Calculated properties

According to DFT (PBEsol), T′-phase CuLa2O4 has a cell volume of 196.5 Å³, a number of atoms in the cell of 14 and a volume per atom of 14.03 Å³. At the BEEF-vdW level, C20H18N4 (space group P-1) shows a unit cell volume (Z = 1) of 437.7 Å³ and a volume per atom of 10.42 Å³. At the r²SCAN+rVV10 level, Li2P2Pt (space group No. 14) shows a unit cell volume (10 atoms) of 150.2 Å³ and a volume per atom of 15.02 Å³. According to DFT (PBEsol), SSe3Sr4 (space group No. 123) has a unit cell volume of 232.8 Å³ and a number of atoms in the cell of 8. According to r²SCAN+rVV10, AuIn4La12Pd (space group No. 189) has a volume of the unit cell of 564.2 Å³ and a number of atoms in the cell of 18. According to DFT (PBE), Cs2TlScBr6 (space group Fm-3m) has a unit cell volume (40 atoms) of 1624 Å³ and a volume per atom of 40.60 Å³. At the DFT (PBE) level, Co2PrSi2Y (space group No. 194) shows a unit cell volume of 227.0 Å³, a number of atoms in the cell of 12 and a volume per atom of 18.92 Å³. At the PBE+U level, CsFeTiF6 (space group Imma) shows a conventional cell volume (Z = 4) of 621.0 Å³ and a volume per atom of 17.25 Å³.